* wurtzite-derived beryllium silicon nitride, neutral V_N center, 4a position, fractional coordinates 0.08, 0.62, 0.37, nitrogen-rich environment: r2SCAN formation energy before relaxation 6.76 eV, ΔM_tot 1 Bohr magnetons
* CoLa2Mg in P4/mmm, tetragonal: r2SCAN La 5d partial density of states at the Fermi level per eV per La atom 0.71, La 4f partial density of states at the Fermi level per eV per La atom 0.098, Co 3d partial density of states at the Fermi level per eV per Co atom 0.28
* SrCu2O3 in Cmmm, at 600 K: r2SCAN phonon frequency at which cumulative κ_lat reaches 50% of the total 77 1/cm, phonon frequency at which cumulative κ_lat reaches 90% of the total 258 1/cm
* C16H15N3O2 in P-1, triclinic: r2SCAN+rVV10 carbon 2p occupation number per atom 2.7, occupied C 2p band centre relative to the VBM -5.70 eV, hydrogen 1s occupation number per atom 0.6, occupied H 1s band centre relative to the VBM -6.23 eV, oxygen 2p occupation number per atom 4.6, occupied O 2p band centre relative to the VBM -4.16 eV
* zinc telluride (ZnTe), H_Te center: r2SCAN+rVV10 with HSE06 band edges (+/-) transition level above the valence band 1.28 eV, (+/-) transition level below the conduction band 1.04 eV, (-/2-) double acceptor level above the valence band 1.73 eV, (-/2-) double acceptor level below the conduction band 0.59 eV, (2-/3-) triple acceptor level above the valence band 2.30 eV, (2-/3-) triple acceptor level below the conduction band 0.02 eV
* CoCr2Ga in P-3m1, trigonal: r2SCAN crystal density 7.65 g/cm^3, ΔE vs. competing phases -1 meV atom⁻¹, E_coh 3.73 eV atom⁻¹, density of states at the Fermi level 0.35 per eV per atom
* Ag3InS4Ti in P-43m, cubic: r2SCAN+rVV10 heat of formation -0.58 eV atom⁻¹
* Al9Co2Eu in P6/mmm, hexagonal: r2SCAN d(log moment)/d(log volume) 0.00, bulk modulus 92.4 GPa